formula  space group  method  result
RuAl(100) on a SiTe₂(011̄1) substrate  -  r2SCAN+rVV10  work of separation 4.53 J/m²; shortest distance across 2.28 Å; contact potential -0.14 eV
Nb3O7F  Pnma  r2SCAN  nearest neighbours (Nb–O) 1.78 Å; nearest neighbours (Nb–F) 2.17 Å